r²SCAN gives LaCrOSe2 in Pnma a density of 6.21 g/cm³, an energy above competing phases of -36 meV/atom and a cohesive energy of 5.23 eV/atom.